Calculated properties

When Zr₄N₃H in Pm3̄m is calculated with PBEsol with the coupling to phonons, the electronic specific heat coefficient γ is 14.46 mJ/(mol K²).
We ran PBEsol with the coupling to phonons on Cu₄ZrCa₂ in R3̄m and found that its electronic specific heat coefficient γ is 14.52 mJ/(mol K²).
We ran PBEsol with the coupling to phonons on ThSbSe in P4/nmm and found that its electronic specific heat coefficient γ is 3.95 mJ/(mol K²).
When Sc₄TbS₅ in R3̄m is calculated with PBEsol with the coupling to phonons, the electronic specific heat coefficient γ is 19.40 mJ/(mol K²).
We ran PBEsol with the coupling to phonons on TcSi in Pm-3m and found that its electronic specific heat coefficient γ is 5.47 mJ/(mol K²).
When L10 HgPt is calculated with PBEsol with the coupling to phonons, the electronic specific heat coefficient γ is 1.49 mJ/(mol K²).
We ran PBEsol with the coupling to phonons on Pt₃Mg in Pm3̄m and found that its electronic specific heat coefficient γ is 12.71 mJ/(mol K²).